We ran PBEsol on La₂BC in C2/m, monoclinic and found that its conventional cell volume (Z = 8) is 722.2 Å³.

We ran EAM (force field) on FePd₃Ni₄ in Immm, orthorhombic and found that its conventional cell volume is 202.8 Å³, its number of atoms in the cell is 16 and its volume per atom is 12.67 Å³.

When Ga₆Te₂SSe₃ in P321, trigonal is calculated with PET-OMAD-S+D3(BJ) (machine-learned potential), the conventional cell volume (24 atoms) is 581.4 Å³.

When Mg₃Y₃PtSi₂ in P6̄2m, hexagonal is calculated with PBEsol, the conventional cell volume (Z = 1) is 187.3 Å³ and the volume per atom is 20.81 Å³.

When RaCd₃₀SeS₃₀ in R3̄, rhombohedral is calculated with r²SCANh, the conventional cell volume (hexagonal axes, Z = 3) is 3854 Å³.

We ran r²SCAN+D3 on Pb3O4 in P42/mbc and found that its conventional cell volume is 515.8 Å³ and its number of formula units Z is 4.

We ran r²SCAN+rVV10 on SrTa2S5O in Cm and found that its conventional cell volume (18 atoms) is 394.3 Å³.

When hexagonal HfB₂ is calculated with r2SCAN, the conventional cell volume (Z = 1) is 29.67 Å³ and the volume per atom is 9.890 Å³.

When Ta₃W₂ in C2/m, monoclinic is calculated with BEEF-vdW, the conventional cell volume (20 atoms) is 346.9 Å³.

When V₃PtN in Pm3̄m, cubic is calculated with PBEsol, the conventional cell volume (Z = 1) is 58.76 Å³.

We ran HSEsol on YbAgGe in P-62m and found that its conventional cell volume (Z = 3) is 185.6 Å³.

We ran r²SCAN+U on Rb₃Co₂O₅ in C2/m, monoclinic and found that its conventional cell volume is 759.2 Å³ and its number of atoms in the cell is 40.

We ran r²SCAN+rVV10 on K₂Ca₂(CO₃)₃ in R3, rhombohedral and found that its conventional cell volume (hexagonal axes, 96 atoms) is 1236 Å³.

We ran PBE on WMo in Cmmm and found that its conventional cell volume is 63.85 Å³ and its number of formula units Z is 2.

When SmPd2Al3 in P6/mmm is calculated with rev-vdW-DF2, the conventional cell volume is 106.9 Å³ and the number of formula units Z is 1.

We ran PBE on WAg in Cmmm, orthorhombic and found that its conventional cell volume (Z = 2) is 66.97 Å³ and its volume per atom is 16.74 Å³.

When La₄O₅Te in P3̄m1, trigonal is calculated with r2SCAN, the conventional cell volume is 193.2 Å³ and the number of formula units Z is 1.

When CsVOCl₄ in C2, monoclinic is calculated with N12-SX, the conventional cell volume (Z = 2) is 397.4 Å³ and the volume per atom is 28.39 Å³.

We ran BEEF-vdW on W3BC3 in Imm2 and found that its conventional cell volume is 144.0 Å³ and its number of formula units Z is 2.

We ran r²SCAN+D4 on Sc₂HPO in P3m1, trigonal and found that its conventional cell volume (Z = 1) is 66.45 Å³ and its volume per atom is 13.29 Å³.

We ran PBEsol on In₄P₂NSb in R3m, rhombohedral and found that its conventional cell volume (hexagonal axes, Z = 3) is 593.8 Å³.

When KN3 in R-3m is calculated with mBEEF, the conventional cell volume (hexagonal axes, Z = 3) is 245.5 Å³ and the volume per atom is 20.46 Å³.

We ran r2SCAN on CdPu₂O₈ in C2/m, monoclinic and found that its conventional cell volume (22 atoms) is 328.0 Å³.

We ran r2SCAN on Ac₂RhSiAs in P4/nmm, tetragonal and found that its conventional cell volume (Z = 2) is 277.2 Å³.